Compound & Symmetry & Case & Theory & Result \\
\hline
trigonal PbGe4C & P3m1 & - & PET-MAD-S 1.6 (machine-learned potential) & G_Hill 12.68 GPa; Young's modulus (Voigt–Reuss–Hill average) 34.06 GPa; C11 86.54 GPa; C12 44.37 GPa; C13 10.67 GPa; C33 48.33 GPa \\
orthorhombic LaIrPt & Imma & - & MACE-MPA-0 (machine-learned potential) & G_Hill 40.83 GPa; Young's modulus (Voigt–Reuss–Hill average) 112.7 GPa; polycrystalline Poisson's ratio ν (Hill average) 0.380; aggregate compressional wave velocity VP 3.786 km s⁻¹; S-wave velocity of the polycrystalline material 1.667 km s⁻¹; Debye temperature derived from elastic moduli 207.0 K \\
monoclinic Cu2CdGeSe3Te & Cm & - & PBEsol & G_Hill 23.14 GPa; Young's modulus (Voigt–Reuss–Hill average) 61.76 GPa; polycrystalline Poisson's ratio ν (Hill average) 0.335; aggregate compressional wave velocity VP 3.978 km s⁻¹; S-wave velocity of the polycrystalline material 1.984 km s⁻¹; Debye temperature derived from elastic moduli 230.1 K \\
Mg8ScPt6 & R-3 & - & PET-OMAD-S (machine-learned potential) & G_Hill 39.88 GPa; Young's modulus (Voigt–Reuss–Hill average) 104.5 GPa; C11 144.7 GPa; C12 70.44 GPa; C13 58.86 GPa; C33 160.7 GPa \\
tetragonal Cd2SiO4 & I4/mmm & same cell size and shape as Ca2SiO4 & MACE-MPA-0 (machine-learned potential) & G_Hill 68.50 GPa; Young's modulus (Voigt–Reuss–Hill average) 180.0 GPa; C11 216.9 GPa; C12 115.4 GPa; C13 136.6 GPa; C33 253.4 GPa \\
Cu2CdSiSe3Te & Cm & at 0.5 GPa & SevenNet-l3i5 (machine-learned potential) & G_Hill 19.02 GPa; Young's modulus (Voigt–Reuss–Hill average) 51.43 GPa; polycrystalline Poisson's ratio ν (Hill average) 0.352; aggregate compressional wave velocity VP 3.919 km s⁻¹; S-wave velocity of the polycrystalline material 1.874 km s⁻¹; Debye temperature derived from elastic moduli 216.8 K \\
orthorhombic WRuAl2 & Ama2 & - & PBEsol & G_Hill 77.00 GPa; Young's modulus (Voigt–Reuss–Hill average) 204.3 GPa; polycrystalline Poisson's ratio ν (Hill average) 0.327; aggregate compressional wave velocity VP 5.537 km s⁻¹; S-wave velocity of the polycrystalline material 2.811 km s⁻¹; Debye temperature derived from elastic moduli 385.2 K \\
tetragonal BaSnN & P42/mmc & - & MACE-MPA-0 (machine-learned potential) & G_Hill 23.61 GPa; Young's modulus (Voigt–Reuss–Hill average) 59.26 GPa; C11 76.97 GPa; C12 34.32 GPa; C13 23.32 GPa; C33 55.29 GPa \\